{"compound": "CdZn2SSe2", "space_group": "Cm, no. 8", "method": "HSE06", "volume of the unit cell [Å³]": 286.7, "number of formula units Z": 2}
{"compound": "Ca2YInS4", "space_group": "C2/m, no. 12", "method": "HSEsol", "unit-cell volume (16 atoms) [Å³]": 373.0}
{"compound": "K4TlInCl6", "space_group": "C2/m, no. 12", "method": "HSE06", "unit-cell volume (Z = 2) [Å³]": 784.9}
{"compound": "GaAlP2", "space_group": "R-3m, no. 166", "method": "r2SCAN+rVV10", "conventional cell volume (hexagonal axes, 24 atoms) [Å³]": 494.7}
{"compound": "SrIn4", "space_group": "I4/mmm", "method": "PBEsol", "volume of the conventional unit cell (10 atoms) [Å³]": 284.8, "volume per atom [Å³]": 28.48}
{"compound": "CaSO4", "space_group": "I41/amd, no. 141", "method": "LDA", "unit cell volume [Å³]": 282.0, "number of formula units Z": 4}
{"compound": "BaCdPt2Ga", "space_group": "I-4m2, no. 119", "method": "AM05", "conventional cell volume (10 atoms) [Å³]": 220.2}
{"compound": "TaVWSi6", "space_group": "Fmm2, no. 42", "method": "r2SCAN", "unit cell volume (36 atoms) [Å³]": 487.4, "volume per atom [Å³]": 13.54}